Simulation summary

Compound  Space group  Theory  Remark  Result
CuAlS$_{2}$ (copper aluminum disulfide)  Pmc2$_{1}$  HSE06 hybrid DFT  -  cell volume V 149.4 Å³; number of atoms in the cell 8; volume per atom 18.68 Å³
Ga$_{3}$Rh$_{2}$Fe$_{3}$  R3m  r2SCAN meta-GGA  -  unit cell volume (hexagonal axes) 313.9 Å³; number of formula units Z 3; volume per atom 13.08 Å³
ScLaSr$_{2}$O$_{5}$  P2$_{1}$2$_{1}$2$_{1}$  r2SCAN meta-GGA  -  unit cell volume (72 atoms) 1122 Å³
delafossite CuScO2  R-3m  r²SCANh  -  volume of the conventional unit cell (hexagonal axes, Z = 3) 152.2 Å³
Pd4Sn7Bi  C2/c  r2SCAN meta-GGA  -  unit cell volume 1074 Å³; number of atoms in the cell 48; volume per atom 22.38 Å³
Fe2SeS2  P1  r²SCAN+rVV10  -  unit cell volume (40 atoms) 796.0 Å³
L12 MnPd$_{3}$  -  r2SCAN meta-GGA  -  volume of the conventional unit cell (4 atoms) 59.41 Å³
Ni$_{3}$Pt$_{4}$Mn  I4/mmm  r2SCAN meta-GGA  doubtful  volume of the unit cell 216.5 Å³; number of atoms in the cell 16; volume per atom 13.53 Å³
AlB3N4  P-4m2  r2SCAN meta-GGA  -  unit-cell volume 55.39 Å³; number of atoms in the cell 8
Cu$_{2}$MoTi$_{3}$  P4/mmm  SevenNet-0 (machine-learned potential)  -  volume of the unit cell (Z = 1) 90.07 Å³
Ag3AsO3  R3c  r2SCAN meta-GGA  -  unit cell volume (hexagonal axes) 595.8 Å³; number of formula units Z 6
CuCo$_{3}$TiTa  R3m  EAM (force field)  -  unit-cell volume (hexagonal axes, Z = 3) 235.4 Å³
Ti2V(PO4)3  R-3c  r²SCAN+U  -  unit cell volume (hexagonal axes, 108 atoms) 1331 Å³; volume per atom 12.32 Å³
rock-salt calcium selenide  Fm$\bar{3}$m  r2SCAN meta-GGA  -  unit-cell volume 208.8 Å³; number of atoms in the cell 8
Sn$_{2}$Pt$_{13}$Ir$_{2}$Hf$_{3}$  P4/mmm  GGA-PBE  -  unit-cell volume (Z = 1) 328.4 Å³
NiAs-type nickel bismuthide  -  r2SCAN meta-GGA  -  unit cell volume 76.92 Å³; number of atoms in the cell 4